Simulation summary

- Sc2ZnAl3 in R-3m, +1.5% biaxial strain in the (0001) plane: PET-OMat-S (machine-learned potential) lowest optical phonon at the zone centre (negative if imaginary) 104.4 cm⁻¹
- Pt<sub>2</sub>Pd<sub>8</sub>Te in C2/m: r2SCAN resistivity times mean free path along worst axis 15.6 ×10⁻¹⁶ Ω m²
- PtLu<sub>2</sub>Si in Amm2: r2SCAN mean interband ε2 from 800 to 2500 nm 31
- C<sub>5</sub>H<sub>9</sub>NO<sub>2</sub>PbS in P2<sub>1</sub>: r²SCAN+rVV10 hole density of states mass 8.9 m_e, effective density of valence states at 300 K 6.6e+20 per cm³, distance to the next valence band 0.00 eV
- MnMgLaGe<sub>2</sub> in I-4m2: r2SCAN nearest neighbours (Ge–Ge) 2.59 Å, nearest neighbours (Mg–Ge) 2.64 Å, nearest neighbours (Mn–Ge) 2.64 Å, nearest neighbours (La–Ge) 3.30 Å
- VRhO<sub>4</sub> in Cmcm: r2SCAN gap slope with pressure 2.0 meV/GPa, calculated gap slope with log volume -0.20 eV, hydrostatic bulk modulus 100 GPa
- GaZnAu<sub>4</sub>Sc<sub>2</sub> in P4/mmm: r2SCAN density of states within about 0.2 eV of the Fermi level 0.454 states/eV per atom
- BaCuSF in P4/nmm: r2SCAN bulk modulus 67 GPa
- RaKBP<sub>2</sub>O<sub>8</sub> in Cc: r2SCAN energy of formation -2.73 eV/atom
- Ga<sub>5</sub>Zn<sub>3</sub>Sr<sub>2</sub> in P-4m2: r2SCAN states at the Fermi level 0.35 per eV per atom
- RuTiC in P-62m: r2SCAN volume 11.0 Å³/atom
- Cd<sub>2</sub>OSe in I-42d: PBEsol volume 21.4 Å³/atom
- Cd<sub>2</sub>Ba<sub>3</sub>Sb<sub>4</sub> in C2/m, negative charge carriers (e⁻): HSE06+SOC Seebeck coefficient at 300 K (doping 1e+18 per cm³) -23 μV/K, Seebeck coefficient at 300 K (doping 1e+19 per cm³) -28 μV/K, Seebeck coefficient at 300 K (doping 1e+20 per cm³) -49 μV/K, Seebeck coefficient at 300 K (doping 1e+21 per cm³) -8 μV/K
- Hg<sub>3</sub>AuCa in I4mm, on the lattice of CaAuZn3: HSE06 calculated band gap 0.00 eV
- Y<sub>4</sub>CPb<sub>2</sub> in I4/mmm: SevenNet-l3i5 (machine-learned potential) lowest optical phonon at the zone centre (negative if imaginary) 52.30 cm⁻¹
- TlLa2AgS4 in Cmcm: r²SCAN+rVV10 field gradient Vzz (Tl) 7.60 ×10²¹ V/m², field gradient's asymmetry (Tl) 0.00, field gradient Vzz (Ag) -1.54 ×10²¹ V/m², field gradient's asymmetry (Ag) 0.34, field gradient Vzz (La) 3.06 ×10²¹ V/m², field gradient's asymmetry (La) 0.55
- LuInC3N6 in R3, #146: HSE06 density 4.178 g/cm³, mean distance to the nearest neighbour 1.409 Å, lattice constant a 6.209 Å, lattice constant c 14.64 Å, mean distance from the In site to its 6 nearest neighbours 2.263 Å
- Zn2SnSiSbAs3 in P1: r2SCAN calculated smallest direct gap 0.670 eV
- Ni<sub>20</sub>Zr<sub>3</sub>B<sub>6</sub> in Fm-3m: r2SCAN absorption of a small sphere in water (400 to 700 nm) 14 μm²/μm³, absorption of a small sphere in water (700 to 1350 nm) 4.4 μm²/μm³
- VZrO<sub>4</sub> in I4<sub>1</sub>md: r²SCAN+U volume 11.3 Å³/atom
- KHICl in Pm: r²SCAN+rVV10 volume 35.2 Å³/atom
- HfTa5Ir10 in P2/m: HSE06 (remark: doubtful: it includes the strain energy of another functional's geometry) energy of mixing from Hf3Ir5 and Ta3Ir5 in the Pbam structure 16.69 meV/atom
- Li2Hg2TeO6 in C2/m: r2SCAN nearest neighbours (Te–O) 1.87 Å, nearest neighbours (Hg–O) 2.03 Å, nearest neighbours (Li–O) 2.06 Å
- antiperovskite AlCo<sub>3</sub>C: r2SCAN interband ε2 (0.5 eV) 16, interband ε2 (0.75 eV) 23, interband ε2 (1 eV) 17, interband ε2 (1.25 eV) 14, interband ε2 (1.5 eV) 12, interband ε2 (2 eV) 22